Computed values

tetragonal Zn2PBr [I-42d, no. 122] by r2SCAN meta-GGA → volume of the unit cell (16 atoms) 374.7 Å³, volume per atom 23.42 Å³
tetragonal Ca3V2O7 [I4/mmm, no. 139] by r2SCAN meta-GGA → volume of the unit cell 275.9 Å³, number of formula units Z 2, volume per atom 11.50 Å³
rhombohedral MgPtO2 [R-3m, no. 166] by GGA-PBE → volume of the unit cell (hexagonal axes, 12 atoms) 140.7 Å³
rhombohedral Sc7NCl12 [R-3, no. 148] by r²SCAN+rVV10 → volume of the unit cell (hexagonal axes) 1244 Å³, number of formula units Z 3
LaNbS4 [Pc] by r²SCAN+rVV10 → volume of the unit cell 490.6 Å³, number of formula units Z 4
cubic SrCaAl4 [F-43m, no. 216] by r2SCAN meta-GGA → volume of the unit cell 536.6 Å³, number of formula units Z 4
tetragonal K2PtCl4 [P4/mmm, no. 123] by GGA-PBE → volume of the unit cell (Z = 1) 216.7 Å³, volume per atom 30.95 Å³
tetragonal LuCoGa5 [P4/mmm, no. 123] by GGA-PBE → volume of the unit cell 118.9 Å³, number of formula units Z 1
hexagonal Ti4C2PSe [P-6m2, no. 187] by DFT-LDA → volume of the unit cell 98.71 Å³, number of formula units Z 1
2H-LiTaSe2 by r2SCAN meta-GGA → volume of the unit cell 144.2 Å³, number of formula units Z 2, volume per atom 18.02 Å³
rhombohedral V6Al2H3 [R32, no. 155] by r2SCAN meta-GGA → volume of the unit cell (hexagonal axes) 351.4 Å³, number of formula units Z 3
orthorhombic La2ZnO4 [Cmce, no. 64] by HSEsol → volume of the unit cell 380.8 Å³, number of atoms in the cell 28
tetragonal Ta4FeGe [P4/mcc, no. 124] by r2SCAN meta-GGA → volume of the unit cell (12 atoms) 196.0 Å³
FeVO4 [Cmcm] by r2SCAN meta-GGA (remark: not the ground state) → volume of the unit cell (Z = 4) 284.5 Å³
KLi4Ag3F12 [Im-3] by r2SCAN meta-GGA → volume of the unit cell 448.0 Å³, number of atoms in the cell 40
tetragonal RaHo2PdO5 [P4/mbm, no. 127] by r2SCAN meta-GGA → volume of the unit cell 251.5 Å³, number of atoms in the cell 18
monoclinic ordered MgSn0.5Si0.5N2 [P2_1, no. 4] by r2SCAN meta-GGA → volume of the unit cell 193.9 Å³, number of atoms in the cell 16
FeZn [Pm-3m] by HSE06 hybrid DFT → volume of the unit cell (Z = 1) 27.12 Å³
tetragonal YLuP [P4/nmm, no. 129] by PET-OMAD-S (machine-learned potential) → volume of the unit cell 129.0 Å³, number of formula units Z 2, volume per atom 21.50 Å³
hexagonal Ba3Al2Si3 [P-62c, no. 190] by r2SCAN meta-GGA → volume of the unit cell (16 atoms) 506.9 Å³
tetragonal BaAu2GaGe [I-4m2, no. 119] by r2SCAN meta-GGA → volume of the unit cell (Z = 2) 232.2 Å³
orthorhombic In11RhMo12O48 [Cmmm, no. 65] by r²SCAN+U → volume of the unit cell 1719 Å³, number of atoms in the cell 144
orthorhombic Cu2Au3Sb [Cmmm, no. 65] by GGA-PBEsol → volume of the unit cell 196.9 Å³, number of formula units Z 2
hexagonal Hf4InC2As [P-6m2, no. 187] by GGA-PBEsol → volume of the unit cell 130.9 Å³, number of formula units Z 1